Computed values

Compound & Symmetry & Theory & Result \\
\hline
Cs₂Cu₂SnSe₄ & Cm, No. 8 & HSE & volume of the conventional unit cell (Z = 2) 574.9 Å³; volume per atom 31.94 Å³ \\
Pt₂CuIn & I4/mmm, No. 139 & r²SCAN & volume of the conventional unit cell 123.3 Å³; number of atoms in the cell 8; volume per atom 15.41 Å³ \\
diuranium pentoxide & Cmmm, No. 65 & r2SCAN+rVV10 & volume of the conventional unit cell 250.2 Å³; number of formula units Z 2; volume per atom 17.87 Å³ \\
Fe₂₁Ga₇O₄₀ & P1, No. 1 & r2SCAN+U & volume of the conventional unit cell 734.4 Å³; number of formula units Z 1; volume per atom 10.80 Å³ \\
NbRh2 & Fd-3m & optB86b-vdW & volume of the conventional unit cell (24 atoms) 370.1 Å³; volume per atom 15.42 Å³ \\
Ba₂SnOS₃ & Immm, No. 71 & r²SCAN & volume of the conventional unit cell (14 atoms) 340.6 Å³ \\
Ta₂Nb₅VN₈ & P3m1, No. 156 & r²SCAN & volume of the conventional unit cell (16 atoms) 204.1 Å³ \\
IrCo₄Al₅ & P4/mmm, No. 123 & r²SCAN & volume of the conventional unit cell (Z = 1) 117.4 Å³; volume per atom 11.74 Å³ \\
Cu2MgSiTe4 & I-4 & r2SCAN+rVV10 & volume of the conventional unit cell (Z = 2) 438.7 Å³ \\
Ag₃In₂I₅ & C2/m, No. 12 & HSE & volume of the conventional unit cell (20 atoms) 684.3 Å³; volume per atom 34.22 Å³ \\
La₄In₃ & R-3, No. 148 & PET-MAD-S 1.6 (machine-learned potential) & volume of the conventional unit cell (hexagonal axes, Z = 6) 1317 Å³; volume per atom 31.36 Å³ \\
Cs2AgAsSe4 & P-1 & r2SCAN+rVV10 & volume of the conventional unit cell 527.4 Å³; number of formula units Z 2 \\